crystal & space group & method & result \\
\hline
chlorine nitrate & Pc & rev-vdW-DF2 & volume of the conventional unit cell 178.1 Å³; number of formula units Z 2; volume per atom 17.81 Å³ \\
Fe$_{3}$Co$_{4}$ & I4/mmm & MACE-MPA-0 (machine-learned potential) & cell volume (14 atoms) 162.2 Å³ \\